K2Pt3Pb in P63/mmc was studied in r2SCAN meta-GGA, where its unit cell volume (Z = 2) equals 261.6 Å³.

HgC2O2N2 in Cmce was studied in r2SCAN meta-GGA, where its unit-cell volume equals 443.5 Å³ and its number of atoms in the cell equals 28.

Ba2Cd in I4/mmm was studied in r2SCAN meta-GGA, where its unit cell volume equals 283.9 Å³, its number of atoms in the cell equals 6 and its volume per atom equals 47.32 Å³.

Within BEEF-vdW, Mg3PCl3 in Pm-3m is found to have a cell volume of 145.2 Å³, a number of atoms in the cell of 7 and a volume per atom of 20.74 Å³.